DFT results

At the r2SCAN level, Os₂Si [#225] shows a unit-cell volume (Z = 4) of 177.7 Å³.

According to PBEsol, Sc₂Ca₃O₇ [#139] has a unit-cell volume (24 atoms) of 320.3 Å³.

According to r2SCAN, MoSrF₆ [#149] has a unit-cell volume (Z = 1) of 134.8 Å³ and a volume per atom of 16.85 Å³.

At the r2SCAN level, ScLuC₃N₆ [#146] shows a unit-cell volume (hexagonal axes) of 474.1 Å³ and a number of atoms in the cell of 33.

At the SevenNet-l3i5 (machine-learned potential) level, HfCuNiAl [F-43m] shows a unit-cell volume of 230.1 Å³ and a number of atoms in the cell of 16.

At the r2SCAN+rVV10 level, Bi₂Se [#164] shows a unit-cell volume of 373.1 Å³, a number of formula units Z of 4 and a volume per atom of 31.09 Å³.

At the LDA level, CdPbSe₂ [#187] shows a unit-cell volume of 253.1 Å³, a number of atoms in the cell of 8 and a volume per atom of 31.63 Å³.

According to PET-OMat-S (machine-learned potential), Zn₅Sc₄Ca [#123] has a unit-cell volume of 198.8 Å³, a number of formula units Z of 1 and a volume per atom of 19.88 Å³.

At the r2SCAN+D3(BJ) level, 1T-platinum(IV) sulfide shows a unit-cell volume of 55.59 Å³, a number of atoms in the cell of 3 and a volume per atom of 18.53 Å³.

According to MACE-MPA-0 (machine-learned potential), 8H-zinc(II) sulfide has a unit-cell volume (16 atoms) of 323.5 Å³ and a volume per atom of 20.22 Å³.

At the r2SCAN+rVV10 level, BiNaRbCs [#164] shows a unit-cell volume (Z = 2) of 355.9 Å³ and a volume per atom of 44.49 Å³.

According to PBEsol, IrNi₂PtGe₂Si₂ [#6] has a unit-cell volume of 110.8 Å³ and a number of atoms in the cell of 8.

At the r2SCAN+rVV10 level, In₅P₃Te₃ [#25] shows a unit-cell volume (Z = 1) of 328.5 Å³.

According to SOGGA11, ordered Zr₀.₇₅Ti₀.₂₅TaGe [#38] has a unit-cell volume of 454.2 Å³, a number of atoms in the cell of 24 and a volume per atom of 18.93 Å³.

At the PET-MAD-S 1.6 (machine-learned potential) level, Ga₃CuLa [#119] shows a unit-cell volume of 188.8 Å³ and a number of atoms in the cell of 10.

At the PBEsol+U level, TiSiO4 [P21/c] shows a unit-cell volume (12 atoms) of 109.9 Å³ and a volume per atom of 9.159 Å³.

According to r2SCAN, Al₃ZnSc₃Si₂ [#189] has a unit-cell volume (Z = 1) of 154.2 Å³ and a volume per atom of 17.13 Å³.

At the HSE06 level, W₂BiYN₆ [#146] shows a unit-cell volume (hexagonal axes) of 375.6 Å³ and a number of formula units Z of 3.

According to HSE06, Fe₃Ge [#225] (remark: doubtful: the run may have ended in a false, metastable or unconverged electronic or spin state) has a unit-cell volume (Z = 4) of 202.4 Å³.

According to r2SCAN, SnGeSi [Imm2] has a unit-cell volume of 304.5 Å³ and a number of formula units Z of 4.

According to MACE-MPA-0 (machine-learned potential), Hf₂Si₃C₅ [#119] has a unit-cell volume (20 atoms) of 250.1 Å³.

At the PBEsol level, SrAl2SnO6 [R32] shows a unit-cell volume (hexagonal axes, 30 atoms) of 313.5 Å³ and a volume per atom of 10.45 Å³.

At the PET-OMAD-S+D3(BJ) (machine-learned potential) level, indium(II) selenide [#160] shows a unit-cell volume (hexagonal axes) of 327.7 Å³ and a number of atoms in the cell of 12.

According to r2SCAN, AgTiZr [#107] has a unit-cell volume (6 atoms) of 114.9 Å³.